DFT (r2SCAN) predicts that Mg2PtPd (Fm-3m) has a unit-cell volume (Z = 4) of 248.2 Å³ and a volume per atom of 15.51 Å³.

DFT (PBEsol) gives rhombohedral Rb3La2P3 (R-3m) a unit cell volume (hexagonal axes) of 1043 Å³ and a number of formula units Z of 3.

AM05 gives trigonal HfZr2CN2 (P3m1) a cell volume (6 atoms) of 71.82 Å³.

DFT (PBEsol) gives rhombohedral Mg3TeO6 (R-3) a cell volume V (hexagonal axes) of 666.6 Å³ and a number of atoms in the cell of 60.

hybrid DFT (HSE06) gives MgZn5STe3Se2 (Pm) a cell volume V (Z = 1) of 311.5 Å³.

HISS gives tetragonal MgCdSn2As4 (I-4) a cell volume V (16 atoms) of 440.4 Å³.

PET-MAD-S 1.6 (machine-learned potential) predicts that trigonal SrCaLi2P2 (P-3m1) has a conventional cell volume of 123.9 Å³ and a number of formula units Z of 1.

PET-OMat-S (machine-learned potential) predicts that tetragonal Y5LuRu4Ni2 (I4/mmm) has a cell volume V of 464.2 Å³ and a number of atoms in the cell of 24.

DFT (r2SCAN) gives Mg4Ga2Al5 (P2/m) a conventional cell volume (11 atoms) of 201.5 Å³.

MS2 predicts that kesterite-type Cu2ZnGeS4 has a conventional cell volume (Z = 2) of 295.7 Å³ and a volume per atom of 18.48 Å³.

DFT (r2SCAN) predicts that orthorhombic FeCoNi4 (Pmm2) has a unit cell volume (Z = 1) of 64.62 Å³.

DFT (r2SCAN) predicts that rhombohedral HgSnS2 (R-3m) has a cell volume (hexagonal axes, Z = 6) of 542.1 Å³.